| Compound | Space group | Method | Spin polarisation of the current [%] | Lowest plasma frequency of any direction [eV] | Highest plasma frequency of any direction [eV] | Resistivity times mean free path [10⁻¹⁶ Ω m²] | Resistivity times mean free path, along the best axis [10⁻¹⁶ Ω m²] | Resistivity times mean free path, along the worst axis [10⁻¹⁶ Ω m²] |
|---|---|---|---|---|---|---|---|---|
| TlMnSe2 | I-4m2 | r2SCAN | 100 | 2.19 | 3.00 | 28.4 | 24.4 | 42.1 |